First-principles data

r2SCAN predicts that CaGa4S7 [Pmn21] has an elastic constant C11 of 51.0 GPa, an elastic constant C12 of 13.6 GPa, an elastic constant C13 of 7.0 GPa, an elastic constant C22 of 60.1 GPa, an elastic constant C23 of 0.9 GPa and an elastic constant C33 of 53.7 GPa.